Formula; Space group; Method; Remark; Result
AlIn₂Ga₃N₆; #8; GFN1-xTB (tight binding); -; conventional cell volume (Z = 2) 339.3 Å³
Ag2Tl2S3Te; P1; PBEsol; -; "unit cell volume 215.4 Å³; number of formula units Z 1"
Al₂S₃; #167; LDA; -; conventional cell volume (hexagonal axes, Z = 6) 503.7 Å³
Pd3Sb2; Ibam; MACE-MPA-0 (machine-learned potential); -; volume of the conventional unit cell (Z = 4) 387.6 Å³
Ni6Co2O9; P-31m; HSE06; -; volume of the unit cell (Z = 1) 155.7 Å³
RbNaPb₂O₃; #155; r²SCAN; -; "volume of the conventional unit cell (hexagonal axes, Z = 3) 453.8 Å³; volume per atom 21.61 Å³"
β-MnO₂; #136; r2SCAN+U; -; "unit cell volume 55.44 Å³; number of atoms in the cell 6"
PbY₂TiTa₂O₁₂; #4; r²SCAN; -; unit cell volume (Z = 2) 441.7 Å³
TiAl₂N₃; #59; PBEsol; -; "conventional cell volume 104.5 Å³; number of formula units Z 2"
Nb₂GaCl₆; #12; rev-vdW-DF2; -; "conventional cell volume 416.0 Å³; number of atoms in the cell 18; volume per atom 23.11 Å³"
B3 BeTe; -; SCAN; -; "unit-cell volume 180.0 Å³; number of formula units Z 4"
Cr₃P; #121; r²SCAN; -; "unit cell volume 359.5 Å³; number of atoms in the cell 32"
La₂Rh₃Ir; #166; r²SCAN; -; "unit-cell volume (hexagonal axes) 337.7 Å³; number of formula units Z 3"
GeTa4C4Sn; P3m1; PBEsol; -; "volume of the conventional unit cell (10 atoms) 156.5 Å³; volume per atom 15.65 Å³"
Mn₃N₂; #139; PBEsol; not the ground state; unit-cell volume (10 atoms) 92.77 Å³
SnPtS4; P2/m; rev-vdW-DF2; -; "unit cell volume 124.0 Å³; number of formula units Z 1"
Sc2CuSe; Cmcm; r²SCAN; -; "unit cell volume (Z = 4) 305.6 Å³; volume per atom 19.10 Å³"
Ir₄SeS₃F₄; #160; rVV10; -; conventional cell volume (hexagonal axes, Z = 3) 603.5 Å³
LiNi7Mo8O32; P2; r²SCAN; -; "unit-cell volume 578.9 Å³; number of atoms in the cell 48"
Cs₅P₅Se₁₂; #81; HSE06; -; "unit-cell volume 1575 Å³; number of formula units Z 2"
NaGaBr₃; #12; PET-OMat-S (machine-learned potential); doubtful: it relaxed to a cell whose proportions differ from the given one's by over 8%; "unit cell volume 760.4 Å³; number of atoms in the cell 20; volume per atom 38.02 Å³"
AgCoP; #129; LDA; doubtful; volume of the conventional unit cell (Z = 2) 78.60 Å³
Ba₃HgNb₂O₉; #164; r²SCAN; -; cell volume (15 atoms) 223.5 Å³
BaCu; #194; r2SCAN+rVV10; -; "volume of the unit cell 278.5 Å³; number of formula units Z 4"